compound  space group  theory  result
ZnAgLaSr  Cm, #8  r2SCAN  unit cell volume (32 atoms) 944.9 Å³
Be4IBrF6  Cm, #8  r2SCAN  unit cell volume 416.2 Å³; number of formula units Z 2
WCu2O4  I41/amd, #141  r²SCAN+U+rVV10  cell volume V (Z = 4) 392.8 Å³
PtCo2Mn5As2  P42/mmc, #131  r2SCAN  unit cell volume (20 atoms) 284.6 Å³; volume per atom 14.23 Å³
GaAu2Ti  Fm-3m, #225  LDA  volume of the unit cell (Z = 4) 255.0 Å³
IrScTe  F-43m, #216  r2SCAN  unit-cell volume (Z = 4) 250.1 Å³
CuCoSi4  R-3m, #166  BLYP  unit cell volume (hexagonal axes, Z = 3) 264.7 Å³
Hg2CdO6S  P-1, #2  r²SCAN+rVV10  unit-cell volume 288.0 Å³; number of formula units Z 2; volume per atom 14.40 Å³
HfSTe  P21/m, #11  r²SCAN+D3(BJ)  cell volume (Z = 2) 165.5 Å³
Ge5Sb3  Pm-3m, #221  LDA  unit cell volume 177.0 Å³; number of atoms in the cell 8
BiTaO4 (bismuth orthotantalate)  Cm, #8  MACE-MPA-0 (machine-learned potential)  unit cell volume (Z = 2) 190.1 Å³
SrH2 (strontium dihydride)  P6/mmm, #191  HSEsol  conventional cell volume 36.99 Å³; number of formula units Z 1; volume per atom 12.33 Å³